Computed values

According to DFT (r2SCAN), K3O9Pu2Y [P-3m1, #164] has a total spin moment M_spin with spin–orbit coupling (SOC) of 1.87 μB per formula unit.

According to DFT (r2SCAN), NiSn2Y2 [C2/m, #12] has a total spin moment M_spin with spin–orbit coupling (SOC) of 0.55 μB per formula unit.

At the r2SCAN+rVV10 level, SbY2 [I4/mmm, #139] shows a total spin moment M_spin with spin–orbit coupling (SOC) of 1.19 μB per formula unit.

According to DFT (r2SCAN), N3Sr3W [Cmcm, #63] has a total spin moment M_spin with spin–orbit coupling (SOC) of 0.62 μB per formula unit.

According to DFT (r2SCAN), Sn3Ti12Zn [Pmmm, #47] has a total spin moment M_spin with spin–orbit coupling (SOC) of 1.98 μB per formula unit.

According to r2SCAN+rVV10, Br12OsSrY6 [R-3, #148] has a total spin moment M_spin with spin–orbit coupling (SOC) of 1.86 μB per formula unit.